Computed values

RhPt$_{2}$Zn (space group P4/mmm)
functional: rMS-RPBEl
unit-cell volume: 57.04 Å³
number of atoms in the cell: 4

HgPbSSe (space group P63mc)
functional: PET-OMat-S (machine-learned potential)
cell volume V: 265.2 Å³
number of atoms in the cell: 8

Y2AlN3 (space group C2/m)
functional: r2SCAN
unit cell volume: 312.2 Å³
number of atoms in the cell: 24
volume per atom: 13.01 Å³

Mg$_{8}$Ga (space group I4/mmm)
functional: r2SCAN
conventional cell volume: 385.0 Å³
number of formula units Z: 2

Cs$_{3}$TaO$_{3}$(O$_{2}$) (space group Cm)
functional: r2SCAN
unit cell volume: 420.7 Å³
number of formula units Z: 2
volume per atom: 23.37 Å³

Zn$_{2}$La$_{2}$CuAgP$_{4}$ (space group Cm)
functional: MACE-MPA-0 (machine-learned potential)
cell volume V: 405.6 Å³
number of atoms in the cell: 20
volume per atom: 20.28 Å³

cubic Ca$_{3}$PCl$_{3}$
functional: LAK
volume of the conventional unit cell: 185.3 Å³
number of atoms in the cell: 7

HfIrGa$_{5}$ (space group P4/mmm)
functional: r²SCAN+SOC
conventional cell volume (7 atoms): 117.9 Å³

WRuSi (space group P$\bar{6}$2m)
functional: PBE
unit cell volume: 127.8 Å³
number of formula units Z: 3

Tl$_{3}$In$_{2}$I$_{5}$ (space group C2/m)
functional: r2SCAN
unit-cell volume: 865.7 Å³
number of formula units Z: 2
volume per atom: 43.28 Å³

Ba2Cu3O4Cl2 (space group I4/mmm)
functional: r²SCAN+rVV10
unit cell volume: 416.2 Å³
number of formula units Z: 2

AgZn2GaO4 (space group Fmm2)
functional: PBEsol
remark: doubtful: it relaxed to a cell whose proportions differ from the given one's by over 8%
cell volume V (Z = 4): 401.9 Å³

ordered InP$_{0.5}$As$_{0.5}$ (space group I$\bar{4}$2d)
functional: r2SCAN
volume of the unit cell: 433.2 Å³
number of atoms in the cell: 16
volume per atom: 27.08 Å³

Hg$_{2}$MoO$_{4}$ (mercury(I) molybdate) (space group P2/c)
functional: r²SCAN+D4
cell volume V: 265.9 Å³
number of atoms in the cell: 14
volume per atom: 18.99 Å³

SrSn$_{2}$Te$_{3}$ (space group P$\bar{3}$m1)
functional: PBEsol
unit cell volume: 198.8 Å³
number of atoms in the cell: 6
volume per atom: 33.12 Å³

TiF$_{4}$ (titanium(IV) fluoride) (space group I4/mmm)
functional: r²SCAN+rVV10
unit cell volume (10 atoms): 117.5 Å³